First-principles data

When cubic Al2CuRh in #225 is calculated with r2SCAN meta-GGA, the conventional cell volume (16 atoms) is 210.4 Å³ and the volume per atom is 13.15 Å³.

We ran r²SCAN+rVV10 on monoclinic Ga2BeI4 in #14 and found that its conventional cell volume is 948.6 Å³ and its number of formula units Z is 4.